Calculated properties

r2SCAN+rVV10 predicts that the TiV₂Mo (012) surface (Immm, orthorhombic) has a work function of 3.80 eV.

DFT-r2SCAN predicts that the (10-2) surface of Zr5Pd5Cu2Au8 (P2/c) has a work function of 4.18 eV.

DFT-r2SCAN gives the ZrCo₃B₂ (101̄1) surface (P6/mmm, hexagonal) (top layer B, then ZrCo₂) a work function of 4.42 eV.

r2SCAN+rVV10 predicts that the Sr₃Ag₄Sb₄ (001) surface (Immm, orthorhombic) (top layer half a layer of Sr, then 2 Ag) has a work function of 2.84 eV.